Calculated properties

Calculations on CaAuZnGa2 (space group Imm2) with r²SCAN yield a resistivity times mean free path along worst axis of 12.2 ×10⁻¹⁶ Ω m².
With r2SCAN+rVV10, we obtain for Cs2La2CeSe6 (space group C2/m) a mean Bader charge (Cs) of 0.80 e, a mean Bader charge (La) of 1.85 e, a mean Bader charge (Ce) of 1.87 e and a mean Bader charge (Se) of -1.20 e.
With HSE06+SOC, we obtain for holes in Ba2CaWO6 (space group Fm-3m) a highest power factor over relaxation time (300 K) of 34 ×10¹⁰ W/(m K² s), a highest power factor over relaxation time (600 K) of 57 ×10¹⁰ W/(m K² s) and a highest power factor over relaxation time (900 K) of 65 ×10¹⁰ W/(m K² s).
With PET-OMat-S (machine-learned potential), we obtain for tetragonal LiCu2Sb2 (space group #139) a lowest optical phonon at the zone centre (negative if imaginary) of -98.53 cm⁻¹.
With r2SCAN+SOC, we obtain for holes in orthorhombic SrSc2O4 (space group #62) a Seebeck coefficient at 600 K (doping 1e+18 per cm³) of 761 μV/K, a Seebeck coefficient at 600 K (doping 1e+19 per cm³) of 562 μV/K, a Seebeck coefficient at 600 K (doping 1e+20 per cm³) of 365 μV/K and a Seebeck coefficient at 600 K (doping 1e+21 per cm³) of 176 μV/K.
With r²SCAN, we obtain for Nb8Pd (space group I4/mmm) a formation energy of -0.10 eV per atom.
Calculations on holes in monoclinic Dy(OH)2Cl (space group #11) with r2SCAN+SOC yield a highest power factor over relaxation time (300 K) of 8.0 ×10¹⁰ W/(m K² s), a highest power factor over relaxation time (600 K) of 25 ×10¹⁰ W/(m K² s) and a highest power factor over relaxation time (900 K) of 38 ×10¹⁰ W/(m K² s).
With r2SCAN shifted to the HSE06 gap, we obtain for monoclinic BiTa(P2O7)2 (space group #14) an onset of direct absorption at 1 per μm of 4.97 eV, a computed onset above band gap of 0.36 eV, an onset of direct absorption at 10 per μm of 5.11 eV, a direct absorption at 589 nm of 0.00 per μm and an efficiency of an ideal solar cell 0.5 μm thick by direct absorption of 0.0 %.
With r2SCAN with HSE06 band edges, we obtain for the Ga_Sr defect in monoclinic SrGa2Ge2O8 (space group #14) a unpaired electrons (charge +1) of 0.00, a unpaired electrons (charge 0) of 1 and a unpaired electrons (charge -1) of 0.00.
With r2SCAN+rVV10, we obtain for monoclinic Cu2CdGeTe3Se (space group #8) a mean Bader basin volume (Cu) of 16.5 Å³, a mean Bader basin volume (Cd) of 23.3 Å³, a mean Bader basin volume (Ge) of 20.0 Å³, a mean Bader basin volume (Te) of 36.1 Å³ and a mean Bader basin volume (Se) of 29.4 Å³.
With r2SCAN+rVV10, we obtain for rhombohedral MgGa2Se2S2 (space group #166) a bulk modulus of 39 GPa.
With r²SCAN, we obtain for orthorhombic K4Mg2SnSi (space group #38) a volume of 36.8 Å³ per atom.
With r²SCAN, we obtain for rhombohedral Sc4Au3Sn (space group #166) a permittivity at 633 nm (ε1) of 3.1 and a permittivity at 633 nm (ε2) of 9.9.
With r²SCAN, we obtain for trigonal Re8OsPt (space group #164) a bulk modulus of 379 GPa.
With PET-MAD-S 1.6 (machine-learned potential), we obtain for tetragonal MgHfRh4Zn2 (space group #123) a bulk modulus of 169 GPa.
With r²SCAN, we obtain for tetragonal Ti3Si3Mo2Ru4 (space group #139) a formation energy of -0.69 eV per atom.